{"compound": "schafarzikite (FeSb2O4)", "method": "HSE06+D3", "remark": "D3 may have made this false", "unit cell volume [Å³]": 428.4, "number of atoms in the cell": 28, "volume per atom [Å³]": 15.30}
{"compound": "GaLaSi", "space_group": "C2/m", "method": "r2SCAN", "unit cell volume [Å³]": 268.5, "number of formula units Z": 4}
{"compound": "InS", "space_group": "C2/m", "method": "r²SCAN+D3(BJ)", "unit cell volume [Å³]": 188.9, "number of formula units Z": 4, "volume per atom [Å³]": 23.61}
{"compound": "ZnMgO2", "space_group": "Cm", "method": "rigid-ion Morse (force field)", "unit cell volume [Å³]": 284.4, "number of formula units Z": 6}
{"compound": "Si2GeSn", "space_group": "P2/m", "method": "rSCAN", "unit cell volume [Å³]": 193.9, "number of formula units Z": 2}
{"compound": "Fe6CrGe", "space_group": "Pm-3", "method": "r2SCAN", "unit cell volume (8 atoms) [Å³]": 98.80, "volume per atom [Å³]": 12.35}
{"compound": "MgAuZn2Se4", "space_group": "I-42m", "method": "PBEsol", "unit cell volume [Å³]": 381.1, "number of atoms in the cell": 16, "volume per atom [Å³]": 23.82}
{"compound": "Fe4NaSb12 skutterudite", "method": "r2SCAN", "unit cell volume [Å³]": 783.7, "number of formula units Z": 2}
{"compound": "ZnCu3Ge", "space_group": "P-1", "method": "r2SCAN", "unit cell volume (10 atoms) [Å³]": 133.4, "volume per atom [Å³]": 13.34}
{"compound": "WTa2Zr2C5", "space_group": "C2/m", "method": "PET-MAD-S 1.6 (machine-learned potential)", "unit cell volume [Å³]": 232.6, "number of atoms in the cell": 20}
{"compound": "InGa5ScSb7", "space_group": "R3m", "method": "PET-OMat-S+D3(BJ) (machine-learned potential)", "unit cell volume (hexagonal axes) [Å³]": 1281, "number of formula units Z": 3}
{"compound": "tantalum dioxide bromide (TaO2Br)", "space_group": "P4/mmm", "method": "PBEsol", "unit cell volume (Z = 1) [Å³]": 77.39, "volume per atom [Å³]": 19.35}
{"compound": "FeS2I", "space_group": "C2/m", "method": "PBEsol", "unit cell volume [Å³]": 155.1, "number of formula units Z": 2}
{"compound": "Pd9InSb2", "space_group": "P-3m1", "method": "r2SCAN", "unit cell volume [Å³]": 193.3, "number of atoms in the cell": 12, "volume per atom [Å³]": 16.11}
{"compound": "VNi6Si", "space_group": "P4/mmm", "method": "r2SCAN", "unit cell volume [Å³]": 85.12, "number of atoms in the cell": 8, "volume per atom [Å³]": 10.64}
{"compound": "Al8RuFe3Ti4", "space_group": "P-43m", "method": "r2SCAN", "unit cell volume (Z = 1) [Å³]": 217.0}